Simulation summary

Al2GaP2As (Imm2), (010) surface, 7.8 Å film by HSE06@PBE -> E_vac − E_CBM 4.0 eV
La3ZrSb5 (P63/mcm), (10-10)-oriented surface by r2SCAN+rVV10 -> surface energy per unit area 0.8 J/m²
CsCl-type LaCd, (100)-oriented surface, La termination above Cd by DFT (r2SCAN) -> work function φ 2.9 eV
PdPt2Cu2 (Cmmm) by DFT (r2SCAN) -> spectral reflectance R(λ) at 450 nm 60 %, spectral reflectance R(λ) at 550 nm 67 %, spectral reflectance R(λ) at 633 nm 71 %, spectral reflectance R(λ) at 650 nm 72 %
BaSr2GaO4F (I4/mcm), point defect La_Ba by r2SCAN with HSE06 band edges (remark: further charges may be stable) -> number of unpaired spins in charge state +1 0.00, number of unpaired spins in charge state 0 1
Ac3Mg2TaO9 (P-3m1) by hybrid DFT (HSE06) -> calculated smallest valence-to-conduction band separation at the same k-point 4.87 eV, calculated electronic band gap Eg with SOC included 4.77 eV, calculated minimum direct band gap with spin-orbit coupling 4.77 eV
TiMoSn (I4/mmm) by DFT (r2SCAN) -> elastic constant C11 169 GPa, elastic constant C12 104 GPa, elastic constant C13 101 GPa, elastic constant C33 191 GPa, elastic constant C66 50.0 GPa
Fe5NiSi2 (P-4m2) by DFT (r2SCAN) -> Fe 3d PDOS at EF (states/eV/Fe atom) 0.70, Ni 3d PDOS at EF (states/eV/Ni atom) 0.41, Si 3p PDOS at EF (states/eV/Si atom) 0.20